Computed values

Task: estimate the r²SCAN+rVV10 result for C₁₃H₁₃N₃O₄ (Pc).
Answer: elastic constant (C11) 41.5 GPa, elastic constant (C12) 15.5 GPa, elastic constant (C13) 10.0 GPa, elastic constant (C22) 16.0 GPa, elastic constant (C23) 9.3 GPa and elastic constant (C33) 33.1 GPa

Task: estimate the r²SCAN+rVV10 result for SiOF₂ (Pbcm) (remark: elastically unstable).
Answer: elastic constant (C11) 29.1 GPa, elastic constant (C12) 10.6 GPa, elastic constant (C13) 10.6 GPa, elastic constant (C22) 15.0 GPa, elastic constant (C23) 12.3 GPa and elastic constant (C33) 178 GPa

Q: What does r2SCAN give for ZrMn₁₂ (C2)?
A: The elastic constant (C11) is 149 GPa, the elastic constant (C12) is 20.1 GPa, the elastic constant (C13) is 46.0 GPa, the elastic constant (C22) is 144 GPa, the elastic constant (C23) is 19.4 GPa and the elastic constant (C33) is 144 GPa.

Q: What does r2SCAN give for YNi2In (P63/mmc)?
A: The elastic constant (C11) is 167 GPa, the elastic constant (C12) is 97.1 GPa, the elastic constant (C13) is 64.4 GPa, the elastic constant (C33) is 111 GPa and the elastic constant (C44) is 42.7 GPa.

Q: What does r2SCAN give for Nb₅S₄ (I4/m)?
A: The elastic constant (C11) is 204 GPa, the elastic constant (C12) is 137 GPa, the elastic constant (C13) is 85.3 GPa, the elastic constant (C33) is 260 GPa, the elastic constant (C44) is 88.1 GPa and the elastic constant (C66) is 80.1 GPa.

Q: What does r2SCAN give for La₄RuSi (C2/c)?
A: The elastic constant (C46) is 1.7 GPa.

Q: What does r2SCAN give for YIrSn (Pnma)?
A: The elastic constant (C11) is 159 GPa, the elastic constant (C12) is 88.1 GPa, the elastic constant (C13) is 97.1 GPa, the elastic constant (C22) is 201 GPa, the elastic constant (C23) is 123 GPa and the elastic constant (C33) is 202 GPa.

Task: estimate the r2SCAN result for Ca₂AuSi₂ (C2/m).
Answer: elastic constant (C44) 50.6 GPa, elastic constant (C55) 37.6 GPa, elastic constant (C66) 41.2 GPa, elastic constant (C15) 25.5 GPa, elastic constant (C25) 1.2 GPa and elastic constant (C35) 31.2 GPa

Q: What does r2SCAN give for Ir6Al2B (Fm-3m)?
A: The elastic constant (C11) is 455 GPa, the elastic constant (C12) is 210 GPa and the elastic constant (C44) is 148 GPa.

Task: estimate the r2SCAN result for GaZr₂(PO₄)₃ (R3̄c).
Answer: elastic constant (C11) 185 GPa, elastic constant (C12) 94.5 GPa, elastic constant (C13) 92.1 GPa, elastic constant (C33) 158 GPa, elastic constant (C44) 62.3 GPa and elastic constant (C14) -12.5 GPa

Task: estimate the r²SCAN+rVV10 result for C24H14O4 (P-1).
Answer: elastic constant (C45) 2.3 GPa, elastic constant (C46) -0.7 GPa and elastic constant (C56) -0.5 GPa

Q: What does r2SCAN give for Ca₂YBiO₆ (R3)?
A: The elastic constant (C11) is 231 GPa, the elastic constant (C12) is 106 GPa, the elastic constant (C13) is 85.7 GPa, the elastic constant (C33) is 165 GPa, the elastic constant (C44) is 68.8 GPa and the elastic constant (C14) is -1.9 GPa.

Task: estimate the r2SCAN result for Sc₃RhInGa₂Ge₂ (Amm2).
Answer: elastic constant (C44) 57.3 GPa, elastic constant (C55) 80.2 GPa and elastic constant (C66) 83.8 GPa

Q: What does r2SCAN give for AgAu (I4₁/amd)?
A: The elastic constant (C11) is 151 GPa, the elastic constant (C12) is 115 GPa, the elastic constant (C13) is 116 GPa, the elastic constant (C33) is 149 GPa, the elastic constant (C44) is 41.7 GPa and the elastic constant (C66) is 40.8 GPa.

Q: What does r²SCAN+rVV10 give for BaAg₂SiSe₂S₂ (C2)?
A: The elastic constant (C44) is 22.2 GPa, the elastic constant (C55) is 21.4 GPa, the elastic constant (C66) is 22.0 GPa, the elastic constant (C15) is -11.3 GPa, the elastic constant (C25) is -9.4 GPa and the elastic constant (C35) is -13.0 GPa.

Q: What does r2SCAN give for PbZnVO4(OH) (Pnma)?
A: The elastic constant (C11) is 122 GPa, the elastic constant (C12) is 57.5 GPa, the elastic constant (C13) is 54.3 GPa, the elastic constant (C22) is 143 GPa, the elastic constant (C23) is 60.8 GPa and the elastic constant (C33) is 181 GPa.

Task: estimate the r2SCAN result for KNpO₂(NO₃)₃ (C2/c).
Answer: elastic constant (C44) 3.6 GPa, elastic constant (C55) 7.3 GPa, elastic constant (C66) 3.8 GPa, elastic constant (C15) -4.6 GPa, elastic constant (C25) -1.2 GPa and elastic constant (C35) 2.2 GPa

Q: What does r2SCAN give for Ca₂MgRh₂ (Immm)?
A: The elastic constant (C44) is 21.2 GPa, the elastic constant (C55) is 36.6 GPa and the elastic constant (C66) is 33.0 GPa.

Task: estimate the r2SCAN result for WMoRuPt (Pmmm).
Answer: elastic constant (C44) 208 GPa, elastic constant (C55) 217 GPa and elastic constant (C66) 270 GPa

Task: estimate the r2SCAN result for CaMg₂Rh (Pnma).
Answer: elastic constant (C11) 94.0 GPa, elastic constant (C12) 49.0 GPa, elastic constant (C13) 35.9 GPa, elastic constant (C22) 81.6 GPa, elastic constant (C23) 45.0 GPa and elastic constant (C33) 78.1 GPa

Q: What does r²SCAN+rVV10 give for C₆H₄BaN₂O₅ (P1̄)?
A: The elastic constant (C24) is -4.4 GPa, the elastic constant (C25) is -0.8 GPa, the elastic constant (C26) is 0.6 GPa, the elastic constant (C34) is -14.1 GPa, the elastic constant (C35) is -3.1 GPa and the elastic constant (C36) is 2.9 GPa.

Q: What does r²SCAN+rVV10 give for C₁₂H₁₆Cs₂N₁₂O₁₆Zn (C2/m) (remark: elastically unstable)?
A: The elastic constant (C11) is 47.3 GPa, the elastic constant (C12) is 30.1 GPa, the elastic constant (C13) is 24.3 GPa, the elastic constant (C22) is 77.1 GPa, the elastic constant (C23) is 15.5 GPa and the elastic constant (C33) is 29.1 GPa.

Task: estimate the r2SCAN result for CaBi₂Ta₂O₉ (C2/m).
Answer: elastic constant (C11) 246 GPa, elastic constant (C12) 89.9 GPa, elastic constant (C13) 34.4 GPa, elastic constant (C22) 235 GPa, elastic constant (C23) 27.8 GPa and elastic constant (C33) 133 GPa

Q: What does r2SCAN give for Rb₂Mo₃O₉(SeO₃) (P6₃)?
A: The elastic constant (C11) is 122 GPa, the elastic constant (C12) is 54.0 GPa, the elastic constant (C13) is 21.1 GPa, the elastic constant (C33) is 41.6 GPa and the elastic constant (C44) is 9.3 GPa.